DFT results

Calculations on Ba3Ho4O9 in No. 155 with r2SCAN yield a density of 7.53 g/cm³ and an energy above competing phases of 15 meV/atom. With HSE06, we obtain for MgHf2C in R-3m a calculated band gap of 0.0 eV. With r2SCAN, we obtain for ScMo2B4P in No. 187 a volume of 10 Å³ per atom. Calculations on NaInAs2O7 in C2/c with r2SCAN+SOC yield a valence spin splitting of 0.00 meV, a valence spin splitting coefficient α of 0.00 eV Å, a conduction spin splitting of 0.00 meV and a conduction spin splitting coefficient α of 0.00 eV Å. Calculations on Ni substituting for Zn in ilmenite-type ZnSiO3 in R-3 (1 in 8) with r2SCAN yield a lattice constant a of 4.743 Å, a lattice constant c of 13.75 Å, a mean distance from the doped site to its 3 nearest neighbours of 2.012 Å and a change in volume per atom of -0.401 %. With r2SCAN, we obtain for HfCoRu2C in No. 123 a resistivity times mean free path along worst axis of 30.7 ×10⁻¹⁶ Ω m² and a spin polarisation of current of -53 %. With r2SCAN, we obtain for ZnSO4 in No. 63 an electron effective mass of 0.44 electron masses. With r2SCAN+rVV10, we obtain for AgPbBr4 in No. 14 a nearest neighbours (Ag–Br) of 2.64 Å and a nearest neighbours (Pb–Br) of 2.95 Å. Calculations on AgMnSe2 in P-3m1 with r2SCAN yield a plasma frequency of 2.86 eV, a rms Fermi velocity of 4.26 ×10⁵ m/s, a resistivity times mean free path of 29.6 ×10⁻¹⁶ Ω m², a lowest plasma frequency of 2.48 eV, a highest plasma frequency of 3.49 eV and a resistivity times mean free path along best axis of 19.6 ×10⁻¹⁶ Ω m². Calculations on RbCeSeS in R3m with r2SCAN+rVV10 yield a formation energy of -2.1 eV per atom. With r2SCAN, we obtain for Ti3Te in No. 221 a volume of 18 Å³ per atom. With r2SCAN, we obtain for Y3Mg2RhIr2In in No. 38 a nearest neighbours (Mg–Rh) of 2.69 Å, a nearest neighbours (Rh–In) of 2.71 Å, a nearest neighbours (Mg–Ir) of 2.80 Å and a nearest neighbours (Y–Ir) of 2.98 Å. Calculations on Ti2Al6Si in C2/m with r2SCAN yield a formation energy of -0.3 eV per atom. Calculations on the neutral point defect v_Ga in MAX-phase Nb2GaC (Ga-rich) with r2SCAN yield a formation energy of 2.5 eV. With PBEsol, we obtain for CrRu2Pb in No. 166 a magnetic moment of 0.0 μB per atom. Calculations on Zr2B in No. 166 with r2SCAN yield a shear modulus of 65 GPa and a Young's modulus of 166 GPa.